Computed values

Q: What does Boltzmann equation in r²SCAN give for Y4Ga2O (Cmce, no. 64) (temperature: 300)?
A: The mean phonon Γ/ω at 300 K (r2SCAN BTE) is 26.06 %.

Q: What does Boltzmann equation in r²SCAN give for Cd2Te3O8 (P1, no. 1)?
A: The mean phonon Γ/ω at 300 K (r2SCAN BTE) is 8.83 %.